Calculations on NaCl-type BaPo with r2SCAN yield a unit cell volume of 373.5 Å³ and a number of atoms in the cell of 8. Calculations on rhombohedral Ce2N (R-3m) with r2SCAN yield a unit cell volume (hexagonal axes) of 212.0 Å³ and a number of formula units Z of 3. Calculations on orthorhombic VGa (Cmcm) with PET-OMat-S (machine-learned potential) yield a unit cell volume of 114.1 Å³, a number of formula units Z of 4 and a volume per atom of 14.27 Å³. With r2SCAN, we obtain for Mo2Be3B2 (C2/m) a unit cell volume of 130.6 Å³ and a number of atoms in the cell of 14. With PBE, we obtain for trigonal HfTiVN3 (P3m1) (remark: doubtful) a unit cell volume of 60.67 Å³, a number of formula units Z of 1 and a volume per atom of 10.11 Å³. Calculations on K2CdP2O7 (C2/c) with r2SCAN yield a unit cell volume of 665.3 Å³ and a number of atoms in the cell of 48. With r2SCAN, we obtain for orthorhombic Y3Fe2Si3 (Cmcm) a unit cell volume of 603.8 Å³ and a number of atoms in the cell of 32. With r2SCAN, we obtain for PdCu2Zn3 (P4/mmm) a unit cell volume (6 atoms) of 77.82 Å³. With PBE, we obtain for rhombohedral ordered PbS0.5Se0.5 (R-3m) a unit cell volume (hexagonal axes) of 342.5 Å³ and a number of atoms in the cell of 12. With r2SCAN, we obtain for trigonal NaLiZnTe2 (P3m1) a unit cell volume (Z = 1) of 131.2 Å³. With PBEsol, we obtain for NbCrSi (P-62m) a unit cell volume of 123.0 Å³, a number of formula units Z of 3 and a volume per atom of 13.67 Å³. With optB86b-vdW, we obtain for triclinic Ba8CuZnGa2N8 (P-1) a unit cell volume (Z = 1) of 439.6 Å³ and a volume per atom of 21.98 Å³.